tetragonal intermetallic LaAg2Al2 (100) surface (P4/nmm, #129), 8.8 Å film / HSEsol / density of states within about 0.2 eV of the Fermi level 0.457 states/eV per atom
tetragonal intermetallic CaZr2Zn3 (P4/mmm, #123) / DFT (r2SCAN) / unscreened plasma energy of free electrons 2.76 eV / least unscreened plasma energy over polarisations 1.87 eV / lowest plasmon 13.84 eV / sunlight absorbed by an opaque piece 46 % / daylight through a 10 nm film 23 % / width of hyperbolic range 0.00 eV
Ca3Pd2Al2 (Pbcm) / DFT (r2SCAN) / resistivity times mean free path along worst axis 60.1 ×10⁻¹⁶ Ω m²
CsCaGaS3 (Cmcm) / r2SCAN+rVV10 shifted to the HSE06 gap / refractive index at 589 nm (along a) 2.14 / refractive index at 589 nm (along b) 2.09 / refractive index at 589 nm (along c) 2.15
hexagonal intermetallic Ta2Fe3Al (P63/mmc, #194) / r2SCAN + spin-orbit coupling / magnetic anisotropy constant 4.69 MJ/m³ / magnetic anisotropy energy 0.80 meV per magnetic atom
monoclinic O17 P6 Sr2 (P21, #4) / DFT (r2SCAN) (remark: signs depend on the cell's orientation) / second-harmonic coefficient (d22) -0.29 pm/V / second-harmonic coefficient (d23) 0.13 pm/V / second-harmonic coefficient (d14) -0.13 pm/V / second-harmonic coefficient (d16) 0.10 pm/V
monoclinic rubidium zinc plutonium fluoride (Rb2Zn3PuF12) (C2/m, #12) / r2SCAN+U / nearest neighbours (Zn–F) 1.98 Å / nearest neighbours (Pu–F) 2.25 Å / nearest neighbours (Rb–F) 2.74 Å
CeInGa2I6 (R3) / hybrid DFT (HSE06) / computed band gap 2.70 eV
monoclinic Al31 Sb1 Sn16 Te16 (P2, #3) / HSEsol / computed band gap with spin-orbit coupling 1.01 eV / density 4.28 g/cm³ / energy above competing phases 98 meV/atom
monoclinic B3 O5 Tl1 (C2/c, #15) / DFT (r2SCAN) / formation energy -2.34 eV/atom
LiAl(PO4)(OH) (P-1) / DFT (r2SCAN) / strongest Raman line 3543 cm-1 / strongest Raman line percent of area 30 / strongest Raman line efficiency 38 ×10⁻⁹ per cm per sr / total Raman efficiency 130 ×10⁻⁹ per cm per sr / mean electronic permittivity 2.64
hexagonal H3 N1 Na1 O3 P1 (P63, #173), Sr_Na center, 1 in 6 / vdW-DF-C09 / computed widest gap near the Fermi level 4.979 eV / computed gap between filled and empty levels 0.000 eV
orthorhombic indium selenide (In3Se) (Imma, #74) / r2SCAN+rVV10 / field gradient Vzz (Se) -9.07 ×10²¹ V/m² / field gradient's asymmetry (Se) 0.53
triclinic Ba1 Cu2 S3 Se1 Si1 (P1, #1), at 300 K / DFT (r2SCAN) / lattice thermal conductivity 0.73 W/(m K) / isotopically pure lattice thermal conductivity 0.74 W/(m K) / lattice thermal conductivity in 100 nm grains 0.64 W/(m K) / lattice thermal diffusivity 0.45 mm²/s / isochoric heat capacity 1.63 MJ/(m³ K) / heat capacity weighted anharmonic linewidth percent of frequency 5.2
TlNb(AsO4)2 (P-3m1) / DFT (r2SCAN) / electron density of states mass 2.1 m_e / effective density of conduction states at 300 K 7.6e+19 per cm³ / distance to the next conduction band 0.28 eV / hole mass 6.2 m_e / hole density of states mass 9.8 m_e / effective density of valence states at 300 K 7.7e+20 per cm³
monoclinic F2 Ge2 Ho3 Li1 O8 (C2/c, #15), H_i center, in the growth that favours it most / r2SCAN with HSE06 band edges / formation energy with Fermi level at valence band top (charge +1) -2.52 eV / formation energy with Fermi level at valence band top (charge 0) 2.56 eV / formation energy with Fermi level at valence band top (charge -1) 5.84 eV
orthorhombic intermetallic Ca7Pd2Ag2 (Imm2, #44) / DFT (r2SCAN) / unscreened plasma energy of free electrons 3.23 eV / least unscreened plasma energy over polarisations 3.10 eV / lowest plasmon 9.06 eV / plasmonic quality −ε1/ε2 at 633 nm 1.4 / sunlight absorbed by an opaque piece 32 % / daylight through a 10 nm film 51 %
Ni(111) on ZnTiO3(0001) (ilmenite structure) / r2SCAN+rVV10 / spacing 2.00 Å
monoclinic C9H10BF3N3P (P21, #4) / r2SCAN+rVV10 / mean electron effective mass 3.90 m_e
trigonal As1 Cu1 S1 (P-3m1, #164), -2.4% biaxial strain in the (10-10) plane / HISS / lowest optical phonon at the zone centre (negative if imaginary) 53.05 cm⁻¹
wurtzite ZnTe (P63mc, #186), Al_Zn center, in the growth that favours it most / r2SCAN+rVV10 with HSE06 band edges / formation energy with Fermi level at valence band top (charge +1) -0.77 eV / formation energy with Fermi level at valence band top (charge 0) 1.54 eV / formation energy with Fermi level at valence band top (charge -1) 3.33 eV
tetragonal calcium magnesium vanadium oxide (CaMg6VO8) (P4/mmm, #123) / r2SCAN+U shifted to the HSE06 gap / refractive index at 589 nm (across c) 1.86 / refractive index at 589 nm (along c) 1.80
trigonal yttrium scandium copper silicide (YScCu2Si2) (P-3m1, #164) / DFT (r2SCAN) / width of hyperbolic range 0.00 eV / mean interband ε2 from 800 to 2500 nm 31
Cs2MoO2F4 (Cmc21) / DFT (r2SCAN) / energy above hull 0.0 meV/atom / cohesive energy 4.61 eV/atom / density 4.56 g/cm³